DFT results

crystal	space group	method	remark	result	measured
ZnGa2SnP4	Pc, #7	HSE06+D3	-	calculated Eg (direct) 1.90 eV; calculated band gap including spin-orbit coupling 1.76 eV; D_calc 4.47 g cm⁻³; decomposition energy (negative if stable) 13 meV atom⁻¹	-
Na2PdSe2	Cmc21, #36	HSE06+D3	-	calculated Eg (direct) 2.21 eV; calculated band gap including spin-orbit coupling 1.57 eV; D_calc 4.96 g cm⁻³; decomposition energy (negative if stable) -43 meV atom⁻¹	-
Ca2CdBiP	Cmc21, #36	HSE06 hybrid DFT	-	calculated Eg (direct) 0.95 eV; calculated band gap including spin-orbit coupling 0.67 eV; calculated direct band gap with SOC 0.71 eV	-
Na2Bi2US6	C2/m, #12	HSE06 hybrid DFT	-	calculated Eg (direct) 2.56 eV	-
Sr2NdBiO6	P21/c, #14	HSE06 hybrid DFT	4f levels left out	calculated Eg (direct) 3.87 eV	-
CsCe2CuTeSe3	Cmcm, #63	r2SCAN+rVV10	-	calculated Eg (direct) 0.66 eV; calculated band gap including spin-orbit coupling 0.57 eV	-
SrSO3	P21/m	HSE06 hybrid DFT	-	calculated Eg (direct) 5.97 eV; calculated band gap including spin-orbit coupling 5.97 eV	-
YZrSi2O3N3	Cc	HSE06 hybrid DFT	-	calculated Eg (direct) 4.40 eV; calculated band gap including spin-orbit coupling 4.24 eV	-
CsRb2VSe4	I-42m	HSE06 hybrid DFT	-	calculated Eg (direct) 2.12 eV; calculated band gap including spin-orbit coupling 2.08 eV	-
ZnGa2GeAs4	I-42m, #121	HSE06 hybrid DFT	-	calculated Eg (direct) 1.18 eV	-
Rb2SrMnF6	Fm-3m, #225	HSE06 hybrid DFT	-	calculated Eg (direct) 4.86 eV	-
HgCd3Te4	P-4m2, #115	GW (G₀W₀@r2SCAN)	-	calculated Eg (direct) 1.22 eV; quasiparticle renormalization factor Z at the VBM 0.75; QP renormalization factor Z_CBM 0.78; calculated band gap including spin-orbit coupling 0.97 eV; calculated direct band gap with SOC 0.97 eV	Cd0.75Hg0.25Te (alloy, F-43m): optical gap 1.15 eV (film, electrodeposited as x = 0.72, annealed at 300 C with Hg loss, optical absorption)
SrAl4Se7	Pmn21, #31	HSE06 hybrid DFT	-	calculated Eg (direct) 3.54 eV; calculated band gap including spin-orbit coupling 3.46 eV	-
Tl2US2F2	C2/m, #12	r2SCAN+rVV10	-	calculated Eg (direct) 0.63 eV; calculated band gap including spin-orbit coupling 0.00 eV	-
C6H6CdN10O2S	P-1, #2	HSE06 hybrid DFT	-	calculated Eg (direct) 4.22 eV; calculated band gap including spin-orbit coupling 4.21 eV	-
BaMgNiF6	P-31c, #163	HSE06 hybrid DFT	-	calculated Eg (direct) 6.57 eV	-
Ag3Cl3F2	Cm, #8	HSE06 hybrid DFT	-	calculated Eg (direct) 0.41 eV; calculated band gap including spin-orbit coupling 0.22 eV; calculated direct band gap with SOC 0.39 eV	-
zinc-blende GaN	-	HSE06+D3	-	calculated Eg (direct) 3.17 eV; D_calc 6.25 g cm⁻³; decomposition energy (negative if stable) 10 meV atom⁻¹	band gap 3.27 eV (zincblende, direct), density 6.095 g/cm³ (zincblende)
Lu2CuFeO5	P-6m2, #187	r2SCAN+U	-	calculated Eg (direct) 1.55 eV	-
Sn18Ge5	I-43m, #217	HSE06 hybrid DFT	-	calculated Eg (direct) 0.46 eV	-
Y2ZnMnO6	P21/c, #14	r2SCAN+U	-	calculated Eg (direct) 2.51 eV	-
Cs2ZnSiS4	C2, #5	HSE06 hybrid DFT	-	calculated Eg (direct) 4.53 eV; calculated band gap including spin-orbit coupling 4.50 eV	-
PrUO4	R-3m	HSE06 hybrid DFT	4f levels left out	calculated Eg (direct) 2.93 eV	-
RbZn4SbO7	P63mc	HSE06 hybrid DFT	-	calculated Eg (direct) 2.85 eV; calculated band gap including spin-orbit coupling 2.84 eV; calculated direct band gap with SOC 2.85 eV	-
Sr6SnO8	Fm-3m, #225	GW (G₀W₀@r2SCAN)	-	calculated Eg (direct) 4.68 eV; quasiparticle renormalization factor Z at the VBM 0.76; QP renormalization factor Z_CBM 0.85; calculated band gap including spin-orbit coupling 4.61 eV; calculated direct band gap with SOC 4.66 eV	-
C13H14CdCl2N2	P2/c, #13	HSE06 hybrid DFT	-	calculated Eg (direct) 4.19 eV; calculated band gap including spin-orbit coupling 3.83 eV	-
Zn2VWO6	P21/c, #14	HSE06 hybrid DFT	-	calculated Eg (direct) 1.38 eV	-
HfHSBr	R3m, #160	r2SCAN+rVV10	-	calculated Eg (direct) 2.74 eV; calculated band gap including spin-orbit coupling 2.42 eV	-
MoSiP3O11	R-3c, #167	HSE06 hybrid DFT	-	calculated Eg (direct) 4.38 eV	-
Cs2RbPuO5	Immm, #71	HSE06 hybrid DFT	-	calculated Eg (direct) 3.12 eV	-
LiAgAl2Se4	I-4, #82	HSE06 hybrid DFT	-	calculated Eg (direct) 3.19 eV	-
C6H5Ag2ClO5S	P21/c, #14	r2SCAN+rVV10	-	calculated Eg (direct) 2.81 eV	-